Computed values

Crystal & Symmetry & Method & Result \\
\hline
AlSe & #225 & AM05 & cell volume 157.5 Å³; number of atoms in the cell 8 \\
BaFeF4 & Cmc21 & DFT-PBE & unit-cell volume (24 atoms) 379.7 Å³ \\
Sr$_{2}$AuZn$_{3}$Ge$_{4}$ & #115 & DFT-r2SCAN & unit cell volume (Z = 1) 204.9 Å³ \\
Ta$_{3}$Se & #223 & DFT (LDA) & volume of the unit cell 131.4 Å³; number of atoms in the cell 8 \\
FePtRhGe & #216 & MS-PBEl & unit cell volume 222.2 Å³; number of formula units Z 4 \\
WTaN$_{2}$ & #156 & DFT-r2SCAN & unit cell volume 49.56 Å³; number of formula units Z 1 \\
ScHf$_{2}$Sn & #63 & DFT-r2SCAN & cell volume (Z = 4) 373.6 Å³; volume per atom 23.35 Å³ \\
CoSCl & #160 & r²SCAN+rVV10 & unit-cell volume (hexagonal axes) 156.4 Å³; number of atoms in the cell 9; volume per atom 17.38 Å³ \\
MgCdHg$_{2}$Se$_{4}$ & #25 & DFT-HSE06 & volume of the unit cell (8 atoms) 228.6 Å³ \\
Sn$_{3}$WO$_{6}$ & #15 & r²SCAN+rVV10 & unit cell volume (80 atoms) 1292 Å³ \\
TlGeS & P-3m1 & r²SCAN+rVV10 & cell volume V (6 atoms) 164.5 Å³ \\
CoNi2Si6 & P-3m1 & DFT-r2SCAN & unit-cell volume 114.4 Å³; number of atoms in the cell 9; volume per atom 12.71 Å³ \\
AgIn$_{2}$PS$_{2}$ & #119 & DFT-r2SCAN & cell volume (12 atoms) 300.0 Å³ \\
NpNiSn & #62 & DFT-r2SCAN & unit cell volume 250.4 Å³; number of formula units Z 4 \\
Mg$_{2}$ScPd$_{3}$ & #123 & BEEF-vdW & unit cell volume (6 atoms) 103.5 Å³ \\
NbSeF2 & Cmmm & DFT-r2SCAN & unit cell volume 247.5 Å³; number of atoms in the cell 16; volume per atom 15.47 Å³ \\
Ba$_{3}$SrMg$_{4}$ & #123 & DFT (LDA) & unit cell volume 289.5 Å³; number of atoms in the cell 8 \\
NbPt$_{7}$ & #225 & MACE-MPA-0 (machine-learned potential) & cell volume V (32 atoms) 509.5 Å³ \\
Ag2ZnSe2 & P-4m2 & r²SCAN+rVV10 & volume of the unit cell (5 atoms) 108.8 Å³; volume per atom 21.75 Å³ \\
CrC$_{6}$O$_{6}$ & #62 & vdW-DF-cx & unit-cell volume (52 atoms) 834.6 Å³ \\
Hg3TeSe2 & Cmc21 & DFT-r2SCAN & conventional cell volume (24 atoms) 758.2 Å³ \\
Pd5InP & P4/mmm & PET-OMat-S (machine-learned potential) & unit-cell volume (Z = 1) 111.4 Å³ \\
YAlN2 & Pmmn & MACE-MPA-0 (machine-learned potential) & conventional cell volume (8 atoms) 94.18 Å³ \\
B20 NiSi & P213 & DFT-PBEsol & unit cell volume 89.27 Å³; number of formula units Z 4; volume per atom 11.16 Å³ \\